Formula; Space group; Theory; Result; experiment
V₃Sr₄O₁₀; Immm; r2SCAN+U; "shear modulus 93.4 GPa; Young's modulus 234 GPa; Poisson ratio 0.25; density 5.32 g/cm³; hydrostatic bulk modulus 158 GPa; universal anisotropy index 0.07"; -
Li2ZnGeS4; I-4; r²SCAN; "shear modulus 22 GPa; Young's modulus 58 GPa"; -
MoTi₃B₄; Pm; r²SCAN; "shear modulus 205 GPa; Young's modulus 480 GPa; Poisson ratio 0.17; density 5.64 g/cm³; hydrostatic bulk modulus 243 GPa; universal anisotropy index 0.09"; -
C₁₂H₁₄Cl₂N₂O₈; P1̄; r2SCAN+rVV10; "shear modulus 6.7 GPa; Young's modulus 17.9 GPa; Poisson ratio 0.32; density 1.72 g/cm³; hydrostatic bulk modulus 16.5 GPa; universal anisotropy index 3.2"; -
Ga₂Zn₃Y₂; C2/m; r²SCAN; "shear modulus 52.0 GPa; Young's modulus 128 GPa; Poisson ratio 0.24; density 6.41 g/cm³; hydrostatic bulk modulus 80.8 GPa; universal anisotropy index 0.34"; -
BaF3; R-3m; r²SCAN; "shear modulus 28.2 GPa; Young's modulus 74.5 GPa; Poisson ratio 0.32; density 5.36 g/cm³; hydrostatic bulk modulus 69.3 GPa; universal anisotropy index 3.4"; -
CuLu₂O₄; I4/mmm; r²SCAN; "shear modulus 62.4 GPa; Young's modulus 167 GPa; Poisson ratio 0.34; density 9.67 g/cm³; hydrostatic bulk modulus 167 GPa; universal anisotropy index 6.0"; -
Co₂S₃; Pbcn; r²SCAN; "shear modulus 105 GPa; Young's modulus 254 GPa; Poisson ratio 0.21; density 5.26 g/cm³; hydrostatic bulk modulus 148 GPa; universal anisotropy index 0.16"; Co2S3 (cubic): density 4.8 g/cm³ (298 K)
BeCoB; Cc; r²SCAN; "shear modulus 137 GPa; Young's modulus 346 GPa"; -
TaHfLaO₆; P3̄1c; r²SCAN; "shear modulus 58.3 GPa; Young's modulus 154 GPa; Poisson ratio 0.32; density 7.65 g/cm³; hydrostatic bulk modulus 134 GPa; universal anisotropy index 0.87"; -
CdLaCsSe₃; Cmcm; r2SCAN+rVV10; "shear modulus 15 GPa; Young's modulus 36 GPa"; -
alpha-Sr₂CuB₂O₆; -; r2SCAN+U; "shear modulus 33 GPa; Young's modulus 88 GPa"; -
Sn₄Ir₃RhLa₂; P4̄m2; r²SCAN; "shear modulus 35.9 GPa; Young's modulus 98.9 GPa; Poisson ratio 0.38; density 10.8 g/cm³; hydrostatic bulk modulus 132 GPa; universal anisotropy index 0.04"; -
Ta₂TiB₂; P4/mbm; r²SCAN; "shear modulus 178 GPa; Young's modulus 430 GPa"; -
NbTa₂C₂; C2/c; r²SCAN; "shear modulus 142 GPa; Young's modulus 359 GPa; Poisson ratio 0.27; density 12.3 g/cm³; hydrostatic bulk modulus 255 GPa; universal anisotropy index 0.26"; -
chalcopyrite CdGeP₂; I4̄2d; r²SCAN; "shear modulus 39 GPa; Young's modulus 99 GPa"; -